Calculated properties

WO2 in P63/mmc by r2SCAN+D4 -> unit cell volume (Z = 2) 69.12 Å³
MoPt₂Cu in Pmmm by HISS -> unit cell volume 56.56 Å³, number of formula units Z 1, volume per atom 14.14 Å³
AlBP₂ in P3m1 by PET-OMat-S (machine-learned potential) -> unit cell volume 128.6 Å³, number of atoms in the cell 8, volume per atom 16.07 Å³
Ba3SrLi3AgAs4 in Cm by PBEsol -> unit cell volume 615.0 Å³, number of formula units Z 2
MgCdZn₄Se₆ in Pmm2 by PBEsol -> unit cell volume (Z = 1) 286.4 Å³
TiTcN in P4/mmm by r2SCAN -> unit cell volume 100.5 Å³, number of atoms in the cell 9
Y2InN3 in P-3m1 by PBEsol -> unit cell volume 82.10 Å³, number of formula units Z 1, volume per atom 13.68 Å³
NbO₂Br in Pnma by r2SCAN+rVV10 -> unit cell volume (Z = 4) 276.8 Å³
CaRu₄Sn₆ in I4̄2m by r2SCAN -> unit cell volume (22 atoms) 466.8 Å³, volume per atom 21.22 Å³
Pb₄CdTeSe₄ in I4/m by PBEsol -> unit cell volume 563.5 Å³, number of atoms in the cell 20, volume per atom 28.18 Å³
Ba₃Bi₂TeO₉ in P3̄c1 by r2SCANh -> unit cell volume 491.4 Å³, number of atoms in the cell 30, volume per atom 16.38 Å³
MnAg₂SnTe₄ in I4̄2m by r2SCAN -> unit cell volume 528.0 Å³, number of atoms in the cell 16, volume per atom 33.00 Å³
La₂GaSi in Pmc2₁ by HSEsol+SOC -> unit cell volume 209.1 Å³, number of atoms in the cell 8
MgZn₅ in P6̄2m by r2SCAN -> unit cell volume 92.41 Å³, number of formula units Z 1
KNaBr₃ in R3̄c by PET-OMat-S (machine-learned potential) -> unit cell volume (hexagonal axes, Z = 6) 1006 Å³
BaMnSb₂ in I4/mmm by SevenNet-l3i5 (machine-learned potential) (remark: not the ground state) -> unit cell volume 496.2 Å³, number of formula units Z 4
HfTiSb in I4/mmm by r2SCAN -> unit cell volume 241.6 Å³, number of formula units Z 4
Ba2La2Si2O9 in P21/c by r2SCAN -> unit cell volume (Z = 4) 992.4 Å³, volume per atom 16.54 Å³
ZnSnAs₂ in R3m by PBEsol -> unit cell volume (hexagonal axes) 299.3 Å³, number of formula units Z 3
Ti₅Ag in Cmmm by r2SCAN -> unit cell volume (Z = 2) 208.2 Å³, volume per atom 17.35 Å³
Cu₂HgSnS₂Se₂ in C2 by r2SCAN -> unit cell volume 367.5 Å³, number of formula units Z 2, volume per atom 22.97 Å³
Ru₄SiPd in P6̄m2 by PBE -> unit cell volume 84.26 Å³, number of formula units Z 1, volume per atom 14.04 Å³
Ag₄SrSb₂ in R3̄m by HISS -> unit cell volume (hexagonal axes, Z = 3) 499.2 Å³
Cs₂AgScF₆ in Fm3̄m by r2SCAN -> unit cell volume 722.4 Å³, number of atoms in the cell 40
V₂N in P4₂/mnm by rev-vdW-DF2 -> unit cell volume 63.76 Å³, number of atoms in the cell 6
TiV₂MoN₄ in P3m1 by PET-OMat-S (machine-learned potential) -> unit cell volume (8 atoms) 74.18 Å³, volume per atom 9.273 Å³
Mg₂ZnO₃ in P6̄m2 by PBEsol -> unit cell volume (12 atoms) 133.7 Å³, volume per atom 11.14 Å³
NaSc₃₆As₃₂Te₈ in P3m1 by r2SCAN+rVV10 -> unit cell volume 1722 Å³, number of formula units Z 1
CuZnHgBS4 in I-4 by HSE06 -> unit cell volume 288.0 Å³, number of atoms in the cell 16
CsInI₃ in R3̄ by PBEsol -> unit cell volume (hexagonal axes) 1306 Å³, number of formula units Z 6, volume per atom 43.54 Å³
Mg₃Au in P6₃cm by r2SCAN -> unit cell volume 474.2 Å³, number of atoms in the cell 24, volume per atom 19.76 Å³
Zn(OH)2 in Cm by r2SCAN+rVV10 -> unit cell volume (20 atoms) 155.2 Å³